Calculated properties

Sr2Rh5Cu5 (space group Pmmm, orthorhombic)
functional: r²SCAN
Sr 4d contribution to N(EF) in states per eV per Sr atom: 0.13
Rh 4d contribution to N(EF) in states per eV per Rh atom: 0.97
Cu 3d contribution to N(EF) in states per eV per Cu atom: 0.19

Zn2SnSiN4 (space group Pmn21)
functional: r²SCAN
electron polaron coupling constant α: 0.517
e⁻ polaron binding energy: 42 meV
polaronic electron mass: 0.25 m₀
hole Fröhlich parameter αh: 1.42
E_bind of the hole polaron: 117 meV
effective mass of the hole polaron: 1.9 m₀

Ta3AlC2 (space group P6_3/mmc, hexagonal)
functional: rev-vdW-DF2
E_f: -0.6 eV per atom

Cu2MgSiSe2S2 (space group C2, monoclinic), at 600 K
functional: r²SCAN
cubic-to-harmonic force ratio in percent at classical thermal displacements: 28
4ph percentage of the scattering rate of heat-carrying modes: 22
percentage contribution of tunneling to thermal conductivity: 9